## SmI3O9 in No. 14, erbium-for-samarium substitution (ErSm)
r2SCAN with HSE06 band edges results
E_ZPL (hole capture, initial charge -2): 3.18 eV
E_rel (h⁺ capture at q = -2): 0.95 eV
avg. phonon energy (h⁺ capture at q = -2): 53 meV
lower bound on the Huang–Rhys factor S for hole capture in charge state -2: 17.8
classical energy barrier for hole capture by multiphonon emission at charge -2: 1.32 eV
emission peak energy for radiative hole capture in charge state -2: 2.23 eV

## Cu2SiSe3 in No. 36
r2SCAN+rVV10 results
shear modulus: 32 GPa
elastic modulus (E): 83 GPa